r²SCAN gives MnCoRh6 [P4/mmm] an electrons per atom (filled shells, Mn 3d) of 5.5, a band centre from the Fermi level (filled shells, Mn 3d) of -2.95 eV, an electrons per atom (filled shells, Co 3d) of 7.5, a band centre from the Fermi level (filled shells, Co 3d) of -2.90 eV, an electrons per atom (filled shells, Rh 4d) of 8.2 and a band centre from the Fermi level (filled shells, Rh 4d) of -2.94 eV. r²SCAN gives NbV2Ru3 [Pmma] an electrons per atom (filled shells, Nb 4d) of 4.1, a band centre from the Fermi level (filled shells, Nb 4d) of -3.66 eV, an electrons per atom (filled shells, V 3d) of 3.8, a band centre from the Fermi level (filled shells, V 3d) of -2.26 eV, an electrons per atom (filled shells, Ru 4d) of 7.3 and a band centre from the Fermi level (filled shells, Ru 4d) of -3.15 eV. r2SCAN+rVV10 predicts that Ca2GeBr6 [P-31m] has an electrons per atom (filled shells, Ge 4s) of 2.0, a band centre from the valence band top (filled shells, Ge 4s) of -6.03 eV, an electrons per atom (filled shells, Ge 4p) of 1.6, an electrons per atom (filled shells, Br 4p) of 5.6 and a band centre from the valence band top (filled shells, Br 4p) of -2.12 eV. r²SCAN predicts that YMnIr [Imma] has an electrons per atom (filled shells, Y 4d) of 2.2, a band centre from the Fermi level (filled shells, Y 4d) of -2.48 eV, an electrons per atom (filled shells, Mn 3d) of 5.5, a band centre from the Fermi level (filled shells, Mn 3d) of -3.17 eV, an electrons per atom (filled shells, Ir 5d) of 8.1 and a band centre from the Fermi level (filled shells, Ir 5d) of -2.85 eV. r2SCAN+U+rVV10 gives RbCo2SbCl8 [R-3] an electrons per atom (filled shells, Sb 5p) of 1.9, an electrons per atom (filled shells, Cl 3p) of 5.5 and a band centre from the valence band top (filled shells, Cl 3p) of -2.25 eV. r2SCAN+rVV10 gives C4H10Cl2FeN2 [C2/c] an electrons per atom (filled shells, C 2p) of 2.7, a band centre from the valence band top (filled shells, C 2p) of -7.03 eV, an electrons per atom (filled shells, Cl 3p) of 5.6 and a band centre from the valence band top (filled shells, Cl 3p) of -4.01 eV. r²SCAN predicts that Mo4ZnGaC2 [P-6m2] has an electrons per atom (filled shells, Mo 4d) of 5.2, a band centre from the Fermi level (filled shells, Mo 4d) of -3.41 eV, an electrons per atom (filled shells, Zn 3d) of 9.9, a band centre from the Fermi level (filled shells, Zn 3d) of -7.06 eV, an electrons per atom (filled shells, Ga 4s) of 1.1 and a band centre from the Fermi level (filled shells, Ga 4s) of -7.02 eV. r2SCAN+U gives Cs2CeNp3O12 [R-3m] an electrons per atom (filled shells, Cs 5p) of 6.0, a band centre from the valence band top (filled shells, Cs 5p) of -6.62 eV, an electrons per atom (filled shells, Ce 5d) of 1.3, a band centre from the valence band top (filled shells, Ce 5d) of -2.74 eV, an electrons per atom (filled shells, Ce 4f) of 0.8 and a band centre from the valence band top (filled shells, Ce 4f) of -1.30 eV. r²SCAN gives IrGa5 [I4/mcm] an electrons per atom (filled shells, Ir 5d) of 8.0, a band centre from the Fermi level (filled shells, Ir 5d) of -3.35 eV, an electrons per atom (filled shells, Ga 4s) of 1.1, a band centre from the Fermi level (filled shells, Ga 4s) of -6.26 eV, an electrons per atom (filled shells, Ga 4p) of 2.0 and a band centre from the Fermi level (filled shells, Ga 4p) of -4.05 eV. r²SCAN predicts that PtAg4 [R-3m] has an electrons per atom (filled shells, Pt 5d) of 9.1, a band centre from the Fermi level (filled shells, Pt 5d) of -2.76 eV, an electrons per atom (filled shells, Ag 4d) of 9.9 and a band centre from the Fermi level (filled shells, Ag 4d) of -4.74 eV. r²SCAN gives LaNiIn4 [Cmcm] an electrons per atom (filled shells, In 5s) of 1.1, a band centre from the Fermi level (filled shells, In 5s) of -5.65 eV, an electrons per atom (filled shells, In 5p) of 2.0 and a band centre from the Fermi level (filled shells, In 5p) of -3.09 eV. r²SCAN gives Hf2N [R-3m] an electrons per atom (filled shells, Hf 5d) of 2.7, a band centre from the Fermi level (filled shells, Hf 5d) of -2.54 eV, an electrons per atom (filled shells, N 2p) of 4.0 and a band centre from the Fermi level (filled shells, N 2p) of -5.69 eV. r²SCAN predicts that spinel NiFe2S4 has an electrons per atom (filled shells, Ni 3d) of 8.7, a band centre from the Fermi level (filled shells, Ni 3d) of -2.12 eV, an electrons per atom (filled shells, Fe 3d) of 6.6, a band centre from the Fermi level (filled shells, Fe 3d) of -2.84 eV, an electrons per atom (filled shells, S 3p) of 4.5 and a band centre from the Fermi level (filled shells, S 3p) of -4.58 eV. r²SCAN predicts that Sm3Cu4Ge4 [Immm] has an electrons per atom (filled shells, Ge 4p) of 3.2 and a band centre from the Fermi level (filled shells, Ge 4p) of -2.68 eV. r2SCAN+rVV10 predicts that FrKNaBi [P-3m1] has an electrons per atom (filled shells, K 3p) of 6.0, a band centre from the valence band top (filled shells, K 3p) of -14.76 eV, an electrons per atom (filled shells, Bi 6s) of 1.8, a band centre from the valence band top (filled shells, Bi 6s) of -9.16 eV, an electrons per atom (filled shells, Bi 6p) of 4.7 and a band centre from the valence band top (filled shells, Bi 6p) of -0.47 eV. r²SCAN gives HgPdP2O7 [C2/c] an electrons per atom (filled shells, O 2p) of 5.0 and a band centre from the valence band top (filled shells, O 2p) of -4.35 eV. r²SCAN gives Pd7AlP2Te2 [I4/mmm] an electrons per atom (filled shells, Te 5s) of 1.8, a band centre from the Fermi level (filled shells, Te 5s) of -11.56 eV, an electrons per atom (filled shells, Te 5p) of 4.1 and a band centre from the Fermi level (filled shells, Te 5p) of -3.41 eV. r2SCAN+U gives NaCrF4 [P21/c] an electrons per atom (filled shells, Cr 3d) of 3.8, a band centre from the valence band top (filled shells, Cr 3d) of -2.06 eV, an electrons per atom (filled shells, F 2p) of 5.7 and a band centre from the valence band top (filled shells, F 2p) of -3.56 eV. r²SCAN predicts that Sr4Tl3Pb [I4/mmm] has an electrons per atom (filled shells, Tl 6s) of 1.7, a band centre from the Fermi level (filled shells, Tl 6s) of -6.62 eV, an electrons per atom (filled shells, Tl 6p) of 2.6, a band centre from the Fermi level (filled shells, Tl 6p) of -1.37 eV, an electrons per atom (filled shells, Pb 6s) of 1.8 and a band centre from the Fermi level (filled shells, Pb 6s) of -8.54 eV. r²SCAN predicts that Ag2As2O7 [C2/c] has an electrons per atom (filled shells, Ag 4d) of 9.4, a band centre from the valence band top (filled shells, Ag 4d) of -2.78 eV, an electrons per atom (filled shells, As 4s) of 0.5, a band centre from the valence band top (filled shells, As 4s) of -9.52 eV, an electrons per atom (filled shells, As 4p) of 1.2 and a band centre from the valence band top (filled shells, As 4p) of -5.50 eV. r2SCAN+rVV10 predicts that Rb3MnS3 [P2_1/c] has an electrons per atom (filled shells, Rb 4p) of 6.0, a band centre from the valence band top (filled shells, Rb 4p) of -10.96 eV, an electrons per atom (filled shells, Mn 3d) of 5.4, a band centre from the valence band top (filled shells, Mn 3d) of -2.60 eV, an electrons per atom (filled shells, S 3p) of 5.1 and a band centre from the valence band top (filled shells, S 3p) of -1.93 eV. r2SCAN+U predicts that CrSnO4 [C2/m] has an electrons per atom (filled shells, O 2p) of 4.9 and a band centre from the valence band top (filled shells, O 2p) of -3.18 eV. r²SCAN predicts that BaHf15O31 [P1] has an electrons per atom (filled shells, Ba 5p) of 5.8, a band centre from the valence band top (filled shells, Ba 5p) of -9.99 eV, an electrons per atom (filled shells, Hf 5d) of 1.7, a band centre from the valence band top (filled shells, Hf 5d) of -3.38 eV, an electrons per atom (filled shells, O 2p) of 5.0 and a band centre from the valence band top (filled shells, O 2p) of -2.39 eV. r2SCAN+rVV10 predicts that HfP2Se6 [Fdd2] has an electrons per atom (filled shells, Hf 5d) of 2.6, an electrons per atom (filled shells, P 3p) of 3.0, an electrons per atom (filled shells, Se 4p) of 4.4 and a band centre from the valence band top (filled shells, Se 4p) of -2.10 eV. r²SCAN gives Pt2SbAs [P3m1] an electrons per atom (filled shells, Pt 5d) of 8.9, a band centre from the Fermi level (filled shells, Pt 5d) of -3.49 eV, an electrons per atom (filled shells, Sb 5s) of 1.7, a band centre from the Fermi level (filled shells, Sb 5s) of -9.50 eV, an electrons per atom (filled shells, Sb 5p) of 3.1 and a band centre from the Fermi level (filled shells, Sb 5p) of -3.68 eV. r²SCAN gives Ag8Au3 [C2/m] an electrons per atom (filled shells, Ag 4d) of 9.9, a band centre from the Fermi level (filled shells, Ag 4d) of -4.69 eV, an electrons per atom (filled shells, Au 5d) of 9.8 and a band centre from the Fermi level (filled shells, Au 5d) of -4.32 eV. r²SCAN predicts that Ag5BrCl5 [C2/m] has an electrons per atom (filled shells, Ag 4d) of 9.8, a band centre from the Fermi level (filled shells, Ag 4d) of -2.54 eV, an electrons per atom (filled shells, Br 4p) of 5.5, a band centre from the Fermi level (filled shells, Br 4p) of -3.35 eV, an electrons per atom (filled shells, Cl 3p) of 5.6 and a band centre from the Fermi level (filled shells, Cl 3p) of -2.99 eV. r2SCAN+rVV10 predicts that Ba2UCd2As4 [C2/m] has an electrons per atom (filled shells, Ba 5p) of 6.0, a band centre from the Fermi level (filled shells, Ba 5p) of -13.98 eV, an electrons per atom (filled shells, U 6d) of 2.6, an electrons per atom (filled shells, U 5f) of 3.0, a band centre from the Fermi level (filled shells, U 5f) of -0.87 eV and an electrons per atom (filled shells, Cd 4d) of 10. r2SCAN+rVV10 gives Rb5AsS4Cl2 [Amm2] an electrons per atom (filled shells, Rb 4p) of 6.0, a band centre from the valence band top (filled shells, Rb 4p) of -10.19 eV, an electrons per atom (filled shells, As 4s) of 1.4, a band centre from the valence band top (filled shells, As 4s) of -12.52 eV, an electrons per atom (filled shells, As 4p) of 2.7 and an electrons per atom (filled shells, S 3p) of 4.9. r2SCAN+rVV10 gives (O2)PbF5 [P-1] an electrons per atom (filled shells, Pb 6s) of 0.8, a band centre from the valence band top (filled shells, Pb 6s) of -6.16 eV, an electrons per atom (filled shells, Pb 6p) of 0.6, a band centre from the valence band top (filled shells, Pb 6p) of -2.87 eV, an electrons per atom (filled shells, O 2p) of 3.4 and a band centre from the valence band top (filled shells, O 2p) of -6.55 eV. r²SCAN gives BaZn5Ga7 [Imm2] an electrons per atom (filled shells, Ga 4p) of 2.4 and a band centre from the Fermi level (filled shells, Ga 4p) of -3.97 eV. r²SCAN predicts that Ca3RhSn [Fmmm] has an electrons per atom (filled shells, Rh 4d) of 9.0, a band centre from the Fermi level (filled shells, Rh 4d) of -1.72 eV, an electrons per atom (filled shells, Sn 5s) of 1.6, a band centre from the Fermi level (filled shells, Sn 5s) of -7.19 eV, an electrons per atom (filled shells, Sn 5p) of 3.9 and a band centre from the Fermi level (filled shells, Sn 5p) of -1.86 eV.